Calculated properties

Compound & Symmetry & Functional & Remark & Result \\
\hline
CeNi2Al5 & Immm & r²SCAN & - & elastic stiffness constant C$_{11}$ 196 GPa; elastic stiffness constant C$_{12}$ 70.6 GPa; elastic stiffness constant C$_{13}$ 37.1 GPa; elastic stiffness constant C$_{22}$ 189 GPa; elastic stiffness constant C$_{23}$ 71.7 GPa; elastic stiffness constant C$_{33}$ 169 GPa \\
Ga$_2$Pt$_3$Sc & P6$_3$/mmc & r²SCAN & - & elastic stiffness constant C$_{11}$ 289 GPa; elastic stiffness constant C$_{12}$ 157 GPa; elastic stiffness constant C$_{13}$ 112 GPa; elastic stiffness constant C$_{33}$ 231 GPa; elastic stiffness constant C$_{44}$ 60.0 GPa \\
Ag$_3$Sb & Pmm2 & r²SCAN & - & elastic stiffness constant C$_{11}$ 88.1 GPa; elastic stiffness constant C$_{12}$ 69.9 GPa; elastic stiffness constant C$_{13}$ 76.3 GPa; elastic stiffness constant C$_{22}$ 128 GPa; elastic stiffness constant C$_{23}$ 67.9 GPa; elastic stiffness constant C$_{33}$ 90.0 GPa \\
AgPd$_8$Pt$_2$ & C2/m & r²SCAN & - & elastic stiffness constant C$_{46}$ -3.7 GPa \\
MnO$_6$Pd & P1 & r2SCAN+rVV10 & - & elastic stiffness constant C$_{45}$ -4.4 GPa; elastic stiffness constant C$_{46}$ -10.2 GPa; elastic stiffness constant C$_{56}$ 6.5 GPa \\
Pt$_9$Sc$_2$Ta & P4/mmm & r²SCAN & - & elastic stiffness constant C$_{11}$ 344 GPa; elastic stiffness constant C$_{12}$ 183 GPa; elastic stiffness constant C$_{13}$ 185 GPa; elastic stiffness constant C$_{33}$ 338 GPa; elastic stiffness constant C$_{44}$ 134 GPa; elastic stiffness constant C$_{66}$ 135 GPa \\
AlNbNi$_2$ & P6$_3$/mmc & r²SCAN & - & elastic stiffness constant C$_{11}$ 329 GPa; elastic stiffness constant C$_{12}$ 131 GPa; elastic stiffness constant C$_{13}$ 118 GPa; elastic stiffness constant C$_{33}$ 371 GPa; elastic stiffness constant C$_{44}$ 76.7 GPa \\
O$_{11}$P$_3$V$_2$ & P$\bar{1}$ & r2SCAN+U & - & elastic stiffness constant C$_{44}$ 71.9 GPa; elastic stiffness constant C$_{55}$ 64.9 GPa; elastic stiffness constant C$_{66}$ 48.9 GPa; elastic stiffness constant C$_{14}$ -9.7 GPa; elastic stiffness constant C$_{15}$ 19.6 GPa; elastic stiffness constant C$_{16}$ -13.4 GPa \\
LaN$_4$Sr$_2$Ta & Pmn2$_1$ & r²SCAN & - & elastic stiffness constant C$_{11}$ 125 GPa; elastic stiffness constant C$_{12}$ 87.5 GPa; elastic stiffness constant C$_{13}$ 66.6 GPa; elastic stiffness constant C$_{22}$ 138 GPa; elastic stiffness constant C$_{23}$ 77.7 GPa; elastic stiffness constant C$_{33}$ 84.7 GPa \\
YPtGe2 & Cmcm & r²SCAN & - & elastic stiffness constant C$_{11}$ 134 GPa; elastic stiffness constant C$_{12}$ 101 GPa; elastic stiffness constant C$_{13}$ 76.3 GPa; elastic stiffness constant C$_{22}$ 168 GPa; elastic stiffness constant C$_{23}$ 123 GPa; elastic stiffness constant C$_{33}$ 156 GPa \\
Fe$_2$Pt$_3$Rh$_3$ & Pmmm & r²SCAN & - & elastic stiffness constant C$_{44}$ 155 GPa; elastic stiffness constant C$_{55}$ 166 GPa; elastic stiffness constant C$_{66}$ 142 GPa \\
Mn2FeSbO6 & P21/c & r2SCAN+U & - & elastic stiffness constant C$_{11}$ 297 GPa; elastic stiffness constant C$_{12}$ 141 GPa; elastic stiffness constant C$_{13}$ 116 GPa; elastic stiffness constant C$_{22}$ 342 GPa; elastic stiffness constant C$_{23}$ 126 GPa; elastic stiffness constant C$_{33}$ 282 GPa \\
HfNbTa$_3$ & Cmcm & r²SCAN & - & elastic stiffness constant C$_{11}$ 247 GPa; elastic stiffness constant C$_{12}$ 142 GPa; elastic stiffness constant C$_{13}$ 128 GPa; elastic stiffness constant C$_{22}$ 213 GPa; elastic stiffness constant C$_{23}$ 148 GPa; elastic stiffness constant C$_{33}$ 243 GPa \\
MoSi2-type Ti$_2$Zn & - & r²SCAN & - & elastic stiffness constant C$_{11}$ 197 GPa; elastic stiffness constant C$_{12}$ 59.0 GPa; elastic stiffness constant C$_{13}$ 111 GPa; elastic stiffness constant C$_{33}$ 145 GPa; elastic stiffness constant C$_{44}$ 128 GPa; elastic stiffness constant C$_{66}$ 38.0 GPa \\
Se$_5$SiY$_5$ & C2/m & r2SCAN+rVV10 & - & elastic stiffness constant C$_{44}$ 30.5 GPa; elastic stiffness constant C$_{55}$ 54.1 GPa; elastic stiffness constant C$_{66}$ 32.8 GPa; elastic stiffness constant C$_{15}$ -16.0 GPa; elastic stiffness constant C$_{25}$ 1.3 GPa; elastic stiffness constant C$_{35}$ 16.8 GPa \\
C9H16DyNaO9 & P-1 & r2SCAN+rVV10 & - & elastic stiffness constant C$_{24}$ 0.5 GPa; elastic stiffness constant C$_{25}$ 1.8 GPa; elastic stiffness constant C$_{26}$ 2.4 GPa; elastic stiffness constant C$_{34}$ 0.7 GPa; elastic stiffness constant C$_{35}$ 5.7 GPa; elastic stiffness constant C$_{36}$ -2.7 GPa \\
AgAs$_2$CuO$_6$ & C2/c & r²SCAN & elastically unstable & elastic stiffness constant C$_{11}$ 64.4 GPa; elastic stiffness constant C$_{12}$ 42.4 GPa; elastic stiffness constant C$_{13}$ 58.1 GPa; elastic stiffness constant C$_{22}$ 58.6 GPa; elastic stiffness constant C$_{23}$ 55.4 GPa; elastic stiffness constant C$_{33}$ 118 GPa \\
BaMgO$_8$Se$_2$ & R$\bar{3}$ & r²SCAN & - & elastic stiffness constant C$_{11}$ 112 GPa; elastic stiffness constant C$_{12}$ 31.7 GPa; elastic stiffness constant C$_{13}$ 33.6 GPa; elastic stiffness constant C$_{33}$ 60.6 GPa; elastic stiffness constant C$_{44}$ 36.9 GPa; elastic stiffness constant C$_{14}$ 13.7 GPa \\
YMg14Ti & Pm & r²SCAN & - & elastic stiffness constant C$_{46}$ -5.1 GPa \\
La2AuGaSe5 & Cmc21 & r2SCAN+rVV10 & - & elastic stiffness constant C$_{11}$ 127 GPa; elastic stiffness constant C$_{12}$ 48.1 GPa; elastic stiffness constant C$_{13}$ 47.0 GPa; elastic stiffness constant C$_{22}$ 60.9 GPa; elastic stiffness constant C$_{23}$ 35.9 GPa; elastic stiffness constant C$_{33}$ 90.6 GPa \\
FeHC$_5$O$_4$ & C2/m & r²SCAN & - & elastic stiffness constant C$_{46}$ 9.6 GPa \\
Bi$_{10}$Se$_3$ & R$\bar{3}$m & r2SCAN+rVV10 & - & elastic stiffness constant C$_{11}$ 82.4 GPa; elastic stiffness constant C$_{12}$ 27.6 GPa; elastic stiffness constant C$_{13}$ 26.5 GPa; elastic stiffness constant C$_{33}$ 36.3 GPa; elastic stiffness constant C$_{44}$ 23.2 GPa; elastic stiffness constant C$_{14}$ 12.8 GPa \\
CuMg(SeO4)2 & P21/c & r²SCAN & - & elastic stiffness constant C$_{46}$ 2.1 GPa \\
In$_2$PdSc$_6$ & P$\bar{6}$2m & r²SCAN & - & elastic stiffness constant C$_{11}$ 120 GPa; elastic stiffness constant C$_{12}$ 54.4 GPa; elastic stiffness constant C$_{13}$ 51.7 GPa; elastic stiffness constant C$_{33}$ 104 GPa; elastic stiffness constant C$_{44}$ 47.3 GPa \\
C$_{14}$H$_9$IN$_2$ & P$\bar{1}$ & r2SCAN+rVV10 & - & elastic stiffness constant C$_{45}$ -2.0 GPa; elastic stiffness constant C$_{46}$ -2.8 GPa; elastic stiffness constant C$_{56}$ 1.4 GPa \\
YPdSn & P-62m & r²SCAN & - & elastic stiffness constant C$_{11}$ 135 GPa; elastic stiffness constant C$_{12}$ 65.4 GPa; elastic stiffness constant C$_{13}$ 84.4 GPa; elastic stiffness constant C$_{33}$ 149 GPa; elastic stiffness constant C$_{44}$ 52.3 GPa \\
CuInGeS4 & I-4 & r²SCAN & - & elastic stiffness constant C$_{16}$ -1.5 GPa \\
Ba$_2$BiF$_8$ & Imm2 & r²SCAN & - & elastic stiffness constant C$_{11}$ 104 GPa; elastic stiffness constant C$_{12}$ 48.1 GPa; elastic stiffness constant C$_{13}$ 41.8 GPa; elastic stiffness constant C$_{22}$ 54.3 GPa; elastic stiffness constant C$_{23}$ 43.6 GPa; elastic stiffness constant C$_{33}$ 92.1 GPa \\
Sr2FeF6 & P21/c & r2SCAN+U & - & elastic stiffness constant C$_{11}$ 43.4 GPa; elastic stiffness constant C$_{12}$ 40.2 GPa; elastic stiffness constant C$_{13}$ 26.7 GPa; elastic stiffness constant C$_{22}$ 98.0 GPa; elastic stiffness constant C$_{23}$ 47.9 GPa; elastic stiffness constant C$_{33}$ 80.6 GPa \\
AuBa$_5$OP$_2$ & Cmc2$_1$ & r2SCAN+rVV10 & - & elastic stiffness constant C$_{44}$ 4.0 GPa; elastic stiffness constant C$_{55}$ 24.0 GPa; elastic stiffness constant C$_{66}$ 17.2 GPa \\
C-type FeO$_9$P$_3$ & - & r2SCAN+U and HSE06 & - & elastic stiffness constant C$_{44}$ 46.6 GPa; elastic stiffness constant C$_{55}$ 51.7 GPa; elastic stiffness constant C$_{66}$ 63.0 GPa; elastic stiffness constant C$_{15}$ -16.8 GPa; elastic stiffness constant C$_{25}$ -1.6 GPa; elastic stiffness constant C$_{35}$ 1.1 GPa \\
RbVSe2 & Fddd & r2SCAN+rVV10 & - & elastic stiffness constant C$_{11}$ 58.6 GPa; elastic stiffness constant C$_{12}$ 10.7 GPa; elastic stiffness constant C$_{13}$ 9.3 GPa; elastic stiffness constant C$_{22}$ 24.4 GPa; elastic stiffness constant C$_{23}$ 11.4 GPa; elastic stiffness constant C$_{33}$ 30.1 GPa \\